Computed values

- C8H16Au2N8Pt (P-1): r2SCAN+rVV10 n(N 2p) per atom summed over filled states 3.8, mean energy of the filled nitrogen 2p states measured from the valence band edge -5.86 eV, n(H 1s) per atom summed over filled states 0.6, mean energy of the filled hydrogen 1s states measured from the valence band edge -7.38 eV
- Ir2Co3PtAl2 (Pmmm), biaxial ε_∥ = -0.5%, (001) plane: r²SCAN unit-cell edge length a 3.690 Å, cell parameter along the b axis 3.691 Å, cell parameter along the c axis 7.697 Å, calculated density 12.83 g/cm³, avg. NN distance r_NN 2.604 Å, shortest Ir–X distance (X in the first shell) 2.598 Å
- ordered HfPtS0.5Se3.5 (P3m1): LDA calculated bandgap 0.00 eV
- Ba2Ti4O9F2 (C2/m), temp. 300 K: r²SCAN lattice thermal conductivity (κ_l) along [100] 2.7 W/mK, lattice thermal conductivity along [010] 4.6 W/mK, lattice thermal conductivity κ_l in the c direction 2.8 W/mK
- Au5Zn4Ga (P4/mmm): r²SCAN calculated energy gap including spin-orbit interaction 0.00 eV
- MgPdPt2O6 (Cmmm): r²SCAN mean Bader atomic volume of magnesium 5.1 Å³, mean Bader atomic volume of palladium 15.3 Å³, mean Bader atomic volume of platinum 13.1 Å³, mean Bader atomic volume of oxygen 10.8 Å³
- Ta4C3 (C2/m): r²SCAN intensity reflection coefficient at 450 nm 47 %, intensity reflection coefficient at 550 nm 52 %, intensity reflection coefficient at 633 nm 55 %, intensity reflection coefficient at 650 nm 54 %
- cubic LaSe(100)/cubic AlAs(110) stack: r2SCAN+rVV10 with HSE06 band edges (remark: this method failed a lab check: a barrier's change between two metals on one substrate) Φ_Bn 0.76 eV, Φ_Bp 1.22 eV